{"compound": "MgPd6Au5", "space_group": "Cmmm", "method": "r2SCAN", "formation energy relative to the convex hull [meV per atom]": 20, "atomization energy per atom [eV per atom]": 3.86, "electronic density of states at the Fermi level N(E_F) [per eV per atom]": 0.28, "band-structure Sommerfeld coefficient γ_band [mJ/(mol K²)]": 7.8, "calculated density [g/cm³]": 14.1, "SOC-corrected formation energy [eV per atom]": -0.246}
{"compound": "Ba2PdZn5", "space_group": "#63", "method": "r2SCAN", "formation energy relative to the convex hull [meV per atom]": 88, "atomization energy per atom [eV per atom]": 2.22, "electronic density of states at the Fermi level N(E_F) [per eV per atom]": 0.41, "band-structure Sommerfeld coefficient γ_band [mJ/(mol K²)]": 7.68, "calculated density [g/cm³]": 6.36}
{"compound": "In4As3S", "space_group": "#121", "method": "r²SCAN+rVV10", "formation energy relative to the convex hull [meV per atom]": 112, "atomization energy per atom [eV per atom]": 3.19, "electronic density of states at the Fermi level N(E_F) [per eV per atom]": 0.25, "band-structure Sommerfeld coefficient γ_band [mJ/(mol K²)]": 4.72, "calculated density [g/cm³]": 5.19}
{"compound": "W2Mo", "space_group": "Fmmm", "method": "PBEsol+DMFT", "γ_el [mJ/(mol K²)]": 3.690}
{"compound": "Ca8SnGe2", "space_group": "#12", "method": "r2SCAN", "formation energy relative to the convex hull [meV per atom]": 115, "atomization energy per atom [eV per atom]": 3.01, "electronic density of states at the Fermi level N(E_F) [per eV per atom]": 0.46, "band-structure Sommerfeld coefficient γ_band [mJ/(mol K²)]": 11.8, "calculated density [g/cm³]": 2.79, "SOC-corrected formation energy [eV per atom]": -0.490}
{"compound": "Cs2MoBr5I", "space_group": "I4mm", "system": "on the lattice of Rb2MoBr5I", "method": "PBEsol+DMFT", "γ_el [mJ/(mol K²)]": 124.02}
{"compound": "Ag2Zn3Ga8", "space_group": "#65", "method": "r2SCAN", "formation energy relative to the convex hull [meV per atom]": 108, "atomization energy per atom [eV per atom]": 2.44, "electronic density of states at the Fermi level N(E_F) [per eV per atom]": 0.34, "band-structure Sommerfeld coefficient γ_band [mJ/(mol K²)]": 10.5, "calculated density [g/cm³]": 6.86}
{"compound": "LaRhPdAs2", "space_group": "#129", "method": "r2SCAN", "formation energy relative to the convex hull [meV per atom]": 0.0, "atomization energy per atom [eV per atom]": 4.92, "electronic density of states at the Fermi level N(E_F) [per eV per atom]": 0.39, "band-structure Sommerfeld coefficient γ_band [mJ/(mol K²)]": 4.65, "calculated density [g/cm³]": 8.65}